Simulation summary

SevenNet-0+D3(BJ) (machine-learned potential) predicts that Sb replacing Ti in Cs<sub>2</sub>Ag<sub>2</sub>TiS<sub>4</sub> [P4<sub>2</sub>/mcm, No. 132] (1 in 4) has an energy of substitution of 4.2 eV.
HSE12 predicts that the (1 0 0) Sb<sub>6</sub>S<sub>2</sub>Te<sub>7</sub> surface [C2/m, No. 12] (8.3 Å film) has a calculated lowest direct bandgap of 1.444 eV.
r2SCAN predicts that LiPt [P-6m2, No. 187] has a 5d-projected local density of states at the Fermi level per eV per platinum atom of 0.36.
r2SCAN predicts that Zn<sub>3</sub>SnTe<sub>4</sub> [I-42m, No. 121] has a lowest zone-center optical phonon frequency (negative if imaginary) of 28.75 cm⁻¹.
HSE06 predicts that TiPo<sub>3</sub>O<sub>8</sub> [Ia-3, No. 206] has a mean atomic volume of 13 Å³/atom.
r2SCAN predicts that MgZnZrO4 [Imma] has a B/G ratio of 2.05, a longitudinal elastic wave velocity (v<sub>l</sub>) of 7.14 km/s, a S-wave velocity V<sub>S</sub> of 3.88 km/s, an average speed of sound of 4.33 km/s, a T<sub>Debye</sub> of 567 K and a theoretical minimum κ<sub>L</sub> of 1.6 W/m·K.
r2SCAN+rVV10 gives Ca2ZnBiAs [P21/m] (at 300 K) a median group velocity v<sub>g</sub> of the heat carriers in the most thermally resistive direction of 1.1 km/s and a median τ of heat-carrying phonons along the direction of lowest κ of 13 ps.
r2SCAN gives NbMn<sub>2</sub>Pt [P4/mmm, No. 123] a spectral reflectance R(λ) at 450 nm of 57 %, a spectral reflectance R(λ) at 550 nm of 57 %, a spectral reflectance R(λ) at 633 nm of 57 % and a spectral reflectance R(λ) at 650 nm of 57 %.
r2SCAN predicts that MnCoNi<sub>14</sub> [Amm2, No. 38] has a heat of formation of 0.0 eV per atom.
r2SCAN gives NaLi<sub>2</sub>PdCl<sub>6</sub> [P1, No. 1] a spin splitting between the valence band edges of 0.84 eV and an energy of the other spin channel's band edge above the conduction band minimum of 0.14 eV.
r2SCAN gives La4NiPdN4 [Cmmm] (+1.2% biaxial strain in the (001) plane) an a of 5.356 Å, a length of lattice vector b of 12.64 Å, a lattice constant c of 5.244 Å, a mass density of 7.266 g/cm³, an average nearest-neighbor distance of 2.177 Å and a shortest Pd nearest-neighbour distance of 2.102 Å.
r2SCAN predicts that K2PoTeO6 [Fm-3m] has an energy above hull (E<sub>hull</sub>) of 0.0 meV/atom, an atomisation energy per atom of 3.74 eV per atom, a mass density of 6.00 g/cm³ and an E<sub>form</sub> (SOC) of -1.337 eV per atom.
r2SCAN gives Cs<sub>2</sub>YbFe(CN)<sub>6</sub> [Fm-3m, No. 225] an energy above hull (E<sub>hull</sub>) of 0.0 meV/atom, an atomisation energy per atom of 5.61 eV per atom, a mass density of 3.41 g/cm³ and an E<sub>form</sub> (SOC) of -0.449 eV per atom.
r2SCAN+rVV10 gives CaNpBr<sub>6</sub> [C2/m, No. 12] an exfoliation energy (E<sub>exf</sub>) of 11.8 meV/Å^2, an E<sub>exfol</sub>/atom of 69 meV/atom, a monolayer IP of 7.26 eV and a monolayer electron affinity χ of 5.60 eV.
r2SCAN gives V<sub>2</sub>Ni<sub>3</sub>Rh<sub>3</sub> [Pmmm, No. 47] a site-projected magnetic moment of V of -0.60 μ_B.
r2SCAN predicts that VIr<sub>6</sub>Al<sub>5</sub> [Immm, No. 71] has an average atomic basin volume of vanadium from Bader analysis of 8.9 Å³, an average atomic basin volume of iridium from Bader analysis of 22.1 Å³ and an average atomic basin volume of aluminum from Bader analysis of 4.2 Å³.